Computed values

crystal  symmetry  system  method  surface energy per unit area [J/m2]  observed
Sn6Co4Sm  No. 121  (1 0 0) slab  r2SCAN+rVV10  1.23  -
rock salt hafnium carbide  Fm-3m, No. 225  (110) surface, terminated by half a layer of HfC, with HfC beneath  r²SCAN  2.87  HfC (phase not stated): mean surface energy = 1.825 J/m² (1773 K, multiphase equilibrium)